Simulation summary

r2SCAN meta-GGA run on Pt5Ag3 (C2/m) finished: resistivity times mean free path along worst axis = 16.7 ×10⁻¹⁶ Ω m²
r2SCAN+rVV10 run on hannayite ((NH4)2Mg3(HPO4)4·8H2O) finished: electrons per atom (filled shells, O 2p) = 5.1, band centre from the valence band top (filled shells, O 2p) = -2.91 eV
HSE06 hybrid DFT run on orthorhombic CuLiO4Sb (Imma) finished: theoretical least direct gap = 3.39 eV, theoretical band gap with spin-orbit coupling = 3.33 eV
PBEsol+D3(BJ) run on orthorhombic BaCaO4Sr2 (Cmmm) finished: mean electron mass = 0.51 electron masses